## NaBiMgS3 in P21/m
r²SCAN + spin-orbit coupling results
valence spin splitting: 0.00 meV
valence spin splitting coefficient α: 0.00 eV Å
conduction spin splitting: 0.00 meV
conduction spin splitting coefficient α: 0.00 eV Å